{"compound": "non-crystalline Si43N42C15 (mass density 2.741 g cm⁻³)", "method": "r²SCAN", "remark": "a learned potential made the glass", "static relative permittivity εr": 9.69}
{"compound": "non-crystalline 63.6SnO2-11Ga2O3-20.8SiO2-4.6Al2O3 (mol%)", "method": "r²SCAN", "remark": "a learned potential made the glass", "static relative permittivity εr": 11.0}
{"compound": "non-crystalline Si41H33C26 (mass density 2.101 g cm⁻³)", "method": "r²SCAN", "remark": "a learned potential made the glass", "static relative permittivity εr": 8.125}
{"compound": "non-crystalline Si0.81Sr0.19O0.606N0.803", "method": "r²SCAN", "remark": "a learned potential made the glass", "static relative permittivity εr": 8.553}
{"compound": "non-crystalline 47.1Ta2O5-39.7HfO2-13.2SiO2 (mol%)", "method": "r²SCAN", "remark": "a learned potential made the glass", "static relative permittivity εr": 17.403}
{"compound": "non-crystalline 38.5In2O3-35.4ZnO-15.4Ga2O3-10.8GeO2 (mol%)", "method": "r²SCAN", "remark": "a learned potential made the glass", "static relative permittivity εr": 13.9}
{"compound": "amorphous In31Sn31Si28Mg10 oxide", "method": "r²SCAN", "remark": "a learned potential made the glass", "static relative permittivity εr": 12.177}
{"compound": "non-crystalline 78.6In2O3-21.4SnO2 (mol%)", "method": "r²SCAN", "remark": "a learned potential made the glass", "static relative permittivity εr": 16.013}